First-principles data

- Ca4Pd3Si (space group Pmm2): r2SCAN energy above hull 80 meV/atom, cohesive energy 3.81 eV/atom, states at Fermi level 0.45 per eV per atom, unenhanced Sommerfeld coefficient 8.48 mJ/(mol K²), density 4.36 g/cm³
- Hg3BeSe4 (space group I-42m): r2SCAN, harmonic, at constant volume harmonic heat capacity at 298 K by r2SCAN 187.2 J/(mol K)
- BaPtCuZn (space group R3m): r2SCAN energy above hull 33 meV/atom, cohesive energy 3.79 eV/atom, states at Fermi level 0.40 per eV per atom, unenhanced Sommerfeld coefficient 3.80 mJ/(mol K²), density 8.31 g/cm³, formation energy with spin-orbit coupling -0.501 eV/atom
- Hf5MoCo4 (space group P4/mmm), +3% [100]/[001] shear strain: PBEsol+DMFT electronic heat capacity coefficient γ 42.98 mJ/(mol K²)
- WMoRhPt (space group Pmmm): PET-OMAD-S (machine-learned potential) lowest optical phonon at the zone centre (negative if imaginary) 106.3 cm⁻¹, mean linear thermal expansion coefficient at 300 K 8.011 10⁻⁶/K, mean Grüneisen parameter at 300 K 2.518, heat capacity at constant pressure at 300 K 96.76 J/(mol K), entropy at 298.15 K 136.32 J/(mol K)
- Ca2PtZn3 (space group P63/mmc): r2SCAN energy above hull 0.0 meV/atom, cohesive energy 2.97 eV/atom, states at Fermi level 0.48 per eV per atom, unenhanced Sommerfeld coefficient 6.84 mJ/(mol K²), density 6.92 g/cm³, formation energy with spin-orbit coupling -0.586 eV/atom
- Au3Ge4 (space group C2/m): r2SCAN energy above hull 133 meV/atom, cohesive energy 3.55 eV/atom, states at Fermi level 0.32 per eV per atom, unenhanced Sommerfeld coefficient 5.32 mJ/(mol K²), density 10.43 g/cm³, formation energy with spin-orbit coupling 0.114 eV/atom
- Nb3Mn7FeIn (space group P3m1): r2SCAN cohesive energy 4.09 eV/atom, states at Fermi level 0.79 per eV per atom, unenhanced Sommerfeld coefficient 22.3 mJ/(mol K²), density 8.00 g/cm³
- TaCo2Al5 (space group I4/mmm): PBEsol+DMFT electronic heat capacity coefficient γ 3.312 mJ/(mol K²)
- ordered Hf0.5Ti0.5O2 (space group I4_1/amd): r2SCAN mean linear thermal expansion coefficient at 300 K 3.706 10⁻⁶/K, mean Grüneisen parameter at 300 K 0.928, heat capacity at constant pressure at 300 K 56.13 J/(mol K), entropy at 298.15 K 60.03 J/(mol K)
- YSc4Rh2 (space group P2_1/m): r2SCAN energy above hull 90 meV/atom, cohesive energy 4.99 eV/atom, states at Fermi level 0.99 per eV per atom, unenhanced Sommerfeld coefficient 16.31 mJ/(mol K²), density 5.14 g/cm³
- non-crystalline Ge17Sb27Se56 (at.%): r2SCAN+rVV10 (remark: a learned potential made the glass) vibrational entropy at 300 K 5.18 k_B per atom, zero-point energy 23.9 meV/atom
- Y2ZrIr4Ga3 (space group P-4m2): r2SCAN energy above hull 65 meV/atom, cohesive energy 5.94 eV/atom, states at Fermi level 0.44 per eV per atom, unenhanced Sommerfeld coefficient 10.4 mJ/(mol K²), density 11.01 g/cm³, formation energy with spin-orbit coupling -0.833 eV/atom
- kyanite (Al2SiO5) (space group P-1): r2SCAN vibrational entropy (50 K) 0.8 J/(mol K), vibrational entropy (100 K) 8.8 J/(mol K), vibrational entropy (200 K) 43.2 J/(mol K), vibrational entropy (298 K) 83.2 J/(mol K), vibrational entropy (600 K) 188.0 J/(mol K), vibrational entropy (1000 K) 280.8 J/(mol K); vs measured: standard entropy = 20.7 cal/(mol K) (disthene (kyanite), 298 K)
- SrMgAu2 (space group Pnma): r2SCAN energy above hull 0.0 meV/atom, cohesive energy 3.31 eV/atom, states at Fermi level 0.43 per eV per atom, unenhanced Sommerfeld coefficient 4.00 mJ/(mol K²), density 8.55 g/cm³, formation energy with spin-orbit coupling -0.729 eV/atom
- CrTa4Te4 (space group Pbam): r2SCAN+rVV10 energy above hull 0.0 meV/atom, cohesive energy 5.60 eV/atom, states at Fermi level 0.19 per eV per atom, unenhanced Sommerfeld coefficient 4.14 mJ/(mol K²), density 9.01 g/cm³, formation energy with spin-orbit coupling -0.367 eV/atom
- La3Al4Si6 (space group P-3m1): r2SCAN energy above hull 1 meV/atom, cohesive energy 4.69 eV/atom, states at Fermi level 0.34 per eV per atom, unenhanced Sommerfeld coefficient 10.5 mJ/(mol K²), density 4.07 g/cm³
- V3Cr2B6 (space group Cmmm): r2SCAN, harmonic, at constant volume harmonic heat capacity at 298 K by r2SCAN 176 J/(mol K)
- LaPt2Au4 (space group I4/mmm): r2SCAN energy above hull 96 meV/atom, cohesive energy 4.65 eV/atom, states at Fermi level 0.38 per eV per atom, unenhanced Sommerfeld coefficient 6.23 mJ/(mol K²), density 16.31 g/cm³, formation energy with spin-orbit coupling -0.507 eV/atom
- RuIrNi2Cu8 (space group I4/mmm): PBEsol+DMFT electronic heat capacity coefficient γ 30.64 mJ/(mol K²)
- PtSn2 (space group Pnnm): r2SCAN energy above hull 24 meV/atom, cohesive energy 4.48 eV/atom, states at Fermi level 0.49 per eV per atom, unenhanced Sommerfeld coefficient 3.48 mJ/(mol K²), density 10.16 g/cm³, formation energy with spin-orbit coupling -0.395 eV/atom
- Zr2Ir5Sn (space group Pbam): r2SCAN energy above hull 0.0 meV/atom, cohesive energy 7.08 eV/atom, states at Fermi level 0.34 per eV per atom, unenhanced Sommerfeld coefficient 6.48 mJ/(mol K²), density 16.11 g/cm³, formation energy with spin-orbit coupling -0.770 eV/atom
- Mn4Fe2P3 (space group Amm2): r2SCAN energy above hull 89 meV/atom, cohesive energy 4.05 eV/atom, states at Fermi level 0.43 per eV per atom, unenhanced Sommerfeld coefficient 9.09 mJ/(mol K²), density 6.39 g/cm³
- Rb3Pb2CuCl9 (space group P-3m1): r2SCAN+rVV10 energy above hull 69 meV/atom, cohesive energy 3.27 eV/atom, states at Fermi level 0.13 per eV per atom, unenhanced Sommerfeld coefficient 4.5 mJ/(mol K²), density 3.91 g/cm³, formation energy with spin-orbit coupling -1.589 eV/atom